{"formula": "CaCrOS", "sg": "Cmc2_1", "xc": "HSE06", "remark": "doubtful", "unit cell volume [Å³]": 288.0, "number of atoms in the cell": 16}
{"formula": "epsilon-MoO3", "xc": "vdW-DF-cx", "unit cell volume [Å³]": 101.3, "number of atoms in the cell": 8}